Task: estimate the DFT-r2SCAN result for hafnium zirconium oxide (HfZr$_{3}$O$_{8}$) (R-3m).
Answer: cell volume V (hexagonal axes) 392.7 Å³ and number of formula units Z 3

Q: What does DFT-PBEsol give for Ca$_{3}$Ag$_{2}$ZnPb$_{3}$ intermetallic (P-6m2)?
A: The cell volume V (9 atoms) is 223.3 Å³ and the volume per atom is 24.81 Å³.

Task: estimate the DFT-PBE result for vanadium chromium oxide (V$_{2}$CrO$_{6}$) (I-42m).
Answer: cell volume V (18 atoms) 185.1 Å³

Task: estimate the DFT-PBEsol result for ordered Sr$_{0.25}$Ca$_{0.75}$Po (Pm-3m).
Answer: cell volume V (8 atoms) 279.7 Å³

Q: What does DFT-PBE give for YIrGe (P-6m2)?
A: The cell volume V is 59.73 Å³ and the number of atoms in the cell is 3.

Q: What does DFT-r2SCAN give for RuO2 (P42/mnm)?
A: The cell volume V is 62.56 Å³ and the number of atoms in the cell is 6.

Q: What does PET-OMat-S (machine-learned potential) give for ordered In$_{0.5}$Ga$_{0.25}$Al$_{0.25}$Sb (Cm)?
A: The cell volume V is 530.7 Å³ and the number of atoms in the cell is 16.

Task: estimate the GFN1-xTB (tight binding) result for C2GeSi2 (R-3m).
Answer: cell volume V (hexagonal axes) 442.6 Å³ and number of atoms in the cell 30

Task: estimate the rVV10 result for TaHfS3Se (Pm, No. 6).
Answer: cell volume V (Z = 1) 131.8 Å³

Task: estimate the DFT-r2SCAN result for D022 VNi$_{3}$.
Answer: cell volume V 87.04 Å³ and number of atoms in the cell 8

Task: estimate the DFT-PBE result for Cu$_{2}$Zn intermetallic (I4/mmm).
Answer: cell volume V 76.41 Å³, number of formula units Z 2 and volume per atom 12.74 Å³

Q: What does DFT-r2SCAN give for Li$_{2}$HgGeTe$_{4}$ (Pm)?
A: The cell volume V (8 atoms) is 257.7 Å³.

Q: What does DFT-HSE06 give for Cu$_{3}$BS$_{3}$ (R3c)?
A: The cell volume V (hexagonal axes, 42 atoms) is 722.4 Å³.

Q: What does r2SCAN+U give for radium chromium oxide (RaCrO$_{3}$) (P6$_{3}$/mmc)?
A: The cell volume V is 144.8 Å³ and the number of atoms in the cell is 10.

Q: What does DFT-PBE give for CaPbZrHfO$_{6}$ (R3m)?
A: The cell volume V (hexagonal axes) is 436.2 Å³, the number of atoms in the cell is 30 and the volume per atom is 14.54 Å³.

Task: estimate the r2SCAN-L result for chalcopyrite CuAlS$_{2}$.
Answer: cell volume V 293.9 Å³ and number of atoms in the cell 16

Task: estimate the DFT-r2SCAN result for Mn$_{8}$CoNi$_{9}$Al$_{18}$ intermetallic (C2/m).
Answer: cell volume V (Z = 2) 903.6 Å³

Task: estimate the r2SCAN+D3(BJ)+SOC result for TaNb$_{2}$Au$_{6}$In$_{3}$ intermetallic (Cmmm).
Answer: cell volume V 433.6 Å³ and number of atoms in the cell 24

Q: What does DFT-r2SCAN give for aluminum tantalum nitride (AlTa$_{3}$N$_{4}$) (Pm-3m)?
A: The cell volume V (Z = 1) is 82.64 Å³.

Q: What does DFT-r2SCAN give for radium oxide (RaO) (P6$_{3}$/mmc)?
A: The cell volume V is 90.67 Å³ and the number of formula units Z is 2.

Task: estimate the r2SCAN+rVV10 result for Fe3Se8 (R-3).
Answer: cell volume V (hexagonal axes) 595.6 Å³, number of formula units Z 3 and volume per atom 18.05 Å³

Task: estimate the DFT-PBEsol result for Na2AgSbO4 (P2/c).
Answer: cell volume V (16 atoms) 208.0 Å³

Q: What does EAM (force field) give for Ni2Fe2Co3 (Cm)?
A: The cell volume V is 156.3 Å³ and the number of formula units Z is 2.

Q: What does PET-OMat-S (machine-learned potential) give for Au$_{8}$AgZn$_{6}$ intermetallic (R-3)?
A: The cell volume V (hexagonal axes) is 804.1 Å³, the number of atoms in the cell is 45 and the volume per atom is 17.87 Å³.

Task: estimate the PET-OMAD-S (machine-learned potential) result for copper yttrium scandium nitride (CuY$_{2}$ScN) (P4/mmm).
Answer: cell volume V (5 atoms) 95.25 Å³ and volume per atom 19.05 Å³

Task: estimate the DFT-PBEsol result for aluminum indium tin oxide (AlIn$_{3}$SnO$_{8}$) (Cm).
Answer: cell volume V 353.2 Å³ and number of atoms in the cell 26

Task: estimate the DFT-r2SCAN result for Cr$_{8}$Mn intermetallic (I4/mmm).
Answer: cell volume V (18 atoms) 236.3 Å³ and volume per atom 13.13 Å³

Task: estimate the PET-OMat-S (machine-learned potential) result for gallium aluminum arsenide (GaAlAs$_{2}$) (P3m1).
Answer: cell volume V 284.0 Å³, number of formula units Z 3 and volume per atom 23.67 Å³

Q: What does DFT-HSE06 give for BaAg2Sn (R-3m)?
A: The cell volume V (hexagonal axes) is 348.4 Å³ and the number of atoms in the cell is 12.

Q: What does AM05 give for orthorhombic OsB$_{2}$?
A: The cell volume V (Z = 2) is 54.23 Å³.

Task: estimate the MACE-MPA-0 (machine-learned potential) result for fergusonite YTaO$_{4}$ (C2/c).
Answer: cell volume V 303.9 Å³ and number of atoms in the cell 24

Q: What does r2SCAN+D3(BJ) give for rubidium sodium phosphide (RbNa$_{2}$P) (Fm-3m)?
A: The cell volume V is 383.1 Å³ and the number of formula units Z is 4.